Calculated properties

Compound; Symmetry; Theory; Result
Ba8Ta7TcO16N8; P4mm; DFT-r2SCAN; "unit-cell volume 566.4 Å³; number of atoms in the cell 40"
tetragonal ZnMg2BN3; I4/mmm, no. 139; MACE-MPA-0 (machine-learned potential); "unit-cell volume 303.2 Å³; number of atoms in the cell 28; volume per atom 10.83 Å³"